Calculated properties

## V₄Cr₃Rh (space group P4/mmm)
r2SCAN results
T_Curie: 1300 K
magnetic transition temperature (MFA): 1910 K
Curie-Weiss temperature θCW: -4440 K
bandwidth of spin-wave excitations: 800 meV

## I4mm BaSrTi2O6(110) [perovskite (100)] on R-3 BiI3(01-12)
r2SCAN+rVV10 with HSE06 band edges results
valence-band offset (film minus the substrate): -1.73 eV

## Ti₃SnC₂ MAX phase
r2SCAN, for the best-conducting or the mean polarisation results
remark: above a zero of ε1 at 0.84 eV that is too damped to count
energy of the first plasmon for the polarisation of highest conductivity or averaged over polarisations: 16.19 eV

## Cs₂RbInP₂ (space group Ibam)
HSE06 results
calculated lowest direct bandgap: 1.58 eV
bandgap calculated with spin–orbit coupling (SOC): 1.56 eV

## ordered GaP₀.₆₂₅As₀.₃₇₅ (space group P1), germanium atom occupying an arsenic lattice site (site 3 of 3), 1/6 substitution
PET-OMat-S (machine-learned potential) results
ΔE_sub: 1.06 eV

## CaMnO3 (space group R-3)
r2SCAN+U results
centroid of the Ca-projected phonon DOS: 234 1/cm
centroid of the Mn-projected phonon DOS: 332 1/cm
centroid of the O-projected phonon DOS: 443 1/cm

## BiHfSe (space group C2/m)
r2SCAN+rVV10 results
ρλ along the worst axis: 82.6 ×10⁻¹⁶ Ω m²

## BaCdScF₇ (space group Cmcm)
HSE06 results
calculated band gap Eg: 7.16 eV

## HfZnPN (space group R-3m)
r2SCAN + SOC results
remark: The undoped crystal's own electrons and holes change the coefficient by 10 μV/K or more up to 10¹⁹ per cm³ at 600 K and up to 10²⁰ at 900 K, and the second set's often at heavier doping and lower temperature too. Those values hang on the gap, and on giving electrons and holes the same relaxation time. r2SCAN usually makes a gap too narrow. HSE06 gives these bands a gap of 0.78 eV
Seebeck coefficient Sa of the undoped material at 300 K: 180 μV K⁻¹
Seebeck coefficient Sa of the undoped material at 600 K: 111 μV K⁻¹
Seebeck coefficient Sa of the undoped material at 900 K: 86 μV K⁻¹
c-axis Seebeck coefficient αc (undoped, T = 300 K): -96 μV K⁻¹
c-axis Seebeck coefficient αc (undoped, T = 600 K): -34 μV K⁻¹
c-axis Seebeck coefficient αc (undoped, T = 900 K): -32 μV K⁻¹

## FrK₂Ga₉ (space group I4̄m2)
r2SCAN results
⟨V_Bader⟩(Fr): 37.0 Å^3
⟨V_Bader⟩(K): 22.0 Å^3
⟨V_Bader⟩(Ga): 24.1 Å^3

## Sr₂IrSnN (space group P4/mmm)
r2SCAN results
⟨V_Bader⟩(Sr): 19.1 Å^3
⟨V_Bader⟩(Ir): 28.1 Å^3
⟨V_Bader⟩(Sn): 40.4 Å^3
⟨V_Bader⟩(N): 13.2 Å^3

## C₆N₄ (space group P4̄3m)
rev-vdW-DF2 results
energy difference ΔE with respect to the P21/c phase: -314.3 meV atom⁻¹

## KAg₂SbS₄ (space group I4̄2m)
a fit to the RPA's screening (on r2SCAN's bands) results
screening wavenumber: 1.23 Å⁻¹

## Zr3Ti3NiSb2 (space group P31m), V substituting for Ti, 1 in 9
r2SCAN results
DOS near EF (about ±0.4 eV): 0.878 states/eV per atom

## In₃SnSe₄ (space group I4/mmm)
r2SCAN+rVV10 results
V/N: 25.3 Å³/atom

## Er₃CuSnS₇ (space group P6₃), magnesium atom occupying a copper lattice site
r2SCAN with HSE06 band edges results
remark: further charges may be stable; 4f levels left out
(+1/-1) thermodynamic transition level above the valence band edge: 2.06 eV
(+1/-1) thermodynamic transition level below the conduction band edge: 0.42 eV